{"compound": "HfP6Sc3Zr2", "space_group": "C2/m", "method": "PET-OMAD-S (machine-learned potential)", "unit cell volume (24 atoms) [Å³]": 427.7, "volume per atom [Å³]": 17.82}
{"compound": "La2PdSi3", "space_group": "Pmm2", "method": "PET-MAD-S 1.6 (machine-learned potential)", "unit cell volume [Å³]": 132.3, "number of formula units Z": 1}
{"compound": "C6H22Cl4N2Sn", "space_group": "P-1", "method": "r2SCAN+D3(BJ)", "unit cell volume (35 atoms) [Å³]": 361.1}
{"compound": "Ag2SrTe2", "space_group": "C2/c", "method": "MACE-MPA-0 (machine-learned potential)", "unit cell volume (20 atoms) [Å³]": 634.6, "volume per atom [Å³]": 31.73}
{"compound": "CsO8ScW2", "space_group": "P-3m1", "method": "r2SCAN+rVV10", "unit cell volume [Å³]": 232.7, "number of formula units Z": 1}
{"compound": "CoFLiO4P", "space_group": "P-1", "method": "r2SCAN meta-GGA", "unit cell volume [Å³]": 154.2, "number of formula units Z": 2}
{"compound": "Cl6CoCs2V", "space_group": "P-3m1", "method": "r2SCAN meta-GGA", "unit cell volume (Z = 1) [Å³]": 271.5}
{"compound": "hexagonal gadolinium hydroxide", "method": "r2SCAN meta-GGA", "unit cell volume [Å³]": 125.6, "number of atoms in the cell": 14}
{"compound": "NbRu3Ta2", "space_group": "P4/mmm", "method": "r2SCAN meta-GGA", "unit cell volume (Z = 1) [Å³]": 95.63}
{"compound": "Pd3Nb2Se8", "space_group": "Pbam", "method": "DFT (PBE)", "unit cell volume [Å³]": 631.3, "number of atoms in the cell": 26, "volume per atom [Å³]": 24.28}
{"compound": "NiRh4V3", "space_group": "Pmma", "method": "r2SCAN meta-GGA", "unit cell volume [Å³]": 209.6, "number of formula units Z": 2}
{"compound": "ordered NbHfGe0.5Si0.5", "space_group": "P4mm", "method": "DFT-LDA", "unit cell volume (6 atoms) [Å³]": 102.3}
{"compound": "monoclinic indium monoselenide", "method": "DFT-LDA", "unit cell volume [Å³]": 199.4, "number of formula units Z": 4}
{"compound": "FeMn3N", "space_group": "P4/mmm", "method": "r2SCAN meta-GGA", "unit cell volume [Å³]": 59.55, "number of formula units Z": 1}
{"compound": "GeN4Sc2Zn", "space_group": "I-42m", "method": "r2SCAN meta-GGA", "unit cell volume (16 atoms) [Å³]": 207.9}
{"compound": "rock-salt InAs", "space_group": "Fm-3m", "method": "DFT (PBE)", "unit cell volume (Z = 4) [Å³]": 189.8}
{"compound": "delafossite-type copper tantalum nitride", "method": "r2SCAN+D4", "unit cell volume (hexagonal axes, Z = 3) [Å³]": 147.4, "volume per atom [Å³]": 12.28}
{"compound": "manganese telluride (MnTe)", "space_group": "P6_3/mmc", "method": "DFT (PBEsol)", "unit cell volume [Å³]": 85.96, "number of formula units Z": 2}
{"compound": "Fe3GaIn2Ir3Ti3", "space_group": "Imm2", "method": "r2SCAN+rVV10", "unit cell volume [Å³]": 338.6, "number of formula units Z": 2}
{"compound": "GdH6MnRu", "space_group": "F-43m", "method": "r2SCAN meta-GGA", "unit cell volume (36 atoms) [Å³]": 326.2, "volume per atom [Å³]": 9.060}
{"compound": "BrLu3O4", "space_group": "P4/mmm", "method": "HSE06 hybrid DFT", "unit cell volume [Å³]": 132.9, "number of atoms in the cell": 8}
{"compound": "NiTi martensite", "method": "DFT (PBEsol)", "remark": "doubtful: it relaxed to a cell whose proportions differ from the given one's by over 8%", "unit cell volume [Å³]": 53.14, "number of atoms in the cell": 4}
{"compound": "Ag2CaCl6Mn", "space_group": "P2_1/m", "method": "r2SCAN+U", "unit cell volume (Z = 2) [Å³]": 490.6}
{"compound": "Al2CuRh", "space_group": "P3m1", "method": "r2SCAN meta-GGA", "unit cell volume [Å³]": 55.87, "number of atoms in the cell": 4}